{"compound": "barium lead tin oxide (Ba3PbSn2O9)", "space_group": "P-3m1", "method": "r2SCAN with spin–orbit coupling", "valence-band spin splitting [meV]": 0.00, "spin-splitting coefficient αVB [eV Å]": 0.00, "conduction-band spin splitting [meV]": 0.00, "CB spin-splitting coefficient α [eV Å]": 0.00}
{"compound": "C5H6N2O2S", "space_group": "P-1", "method": "r2SCAN+rVV10 shifted to the HSE06 gap", "optical absorption edge at 1 μm⁻¹ (direct transitions only) [eV]": 3.87, "theoretical absorption edge offset above Eg [eV]": 0.28, "optical absorption edge at 10 μm⁻¹ (direct transitions only) [eV]": 4.41, "coefficient of direct absorption for 589 nm light [per μm]": 0.00, "limiting efficiency of a 0.5-micrometre-thick solar cell based on the direct absorption spectrum [%]": 0.2}
{"compound": "KCm2F8", "space_group": "C2/m", "method": "r2SCAN", "energy of formation including the spin-orbit interaction [eV per atom]": -3.768, "density of states at the Fermi energy including spin-orbit interaction [per eV per atom]": 0.75}
{"compound": "LaCoZnGa2", "space_group": "I-4m2", "method": "PBEsol+SOC", "density of states within about 0.2 eV of the Fermi energy [states/eV per atom]": 0.972, "largest on-site spin moment [Bohr magnetons]": 1.137, "largest orbital moment magnitude on any atom [Bohr magnetons]": 0.142}
{"compound": "PbAg2GeS3Se", "space_group": "P21", "method": "TPSS", "remark": "doubtful", "average electron effective mass [m_e]": 0.57}
{"compound": "CS2", "space_group": "Cmce", "method": "rVV10", "min. optical phonon freq. at Γ (imag. as negative) [1/cm]": 40.17}
{"compound": "zinc nickel zirconium oxide (ZnNiZrO5)", "space_group": "P2/c", "method": "r2SCAN+U", "crystallographic density Dx [g/cm3]": 5.67, "decomposition energy ΔEd (compound minus competing phases) [meV per atom]": 198}
{"compound": "Sr0.1Ba0.9WO4", "space_group": "I41/a", "system": "random-alloy phase", "method": "HSE06", "theoretical E_gap with SO coupling [eV]": 6.26, "theoretical Eg (direct) [eV]": 6.35, "theoretical band-gap bowing [eV]": 0.09}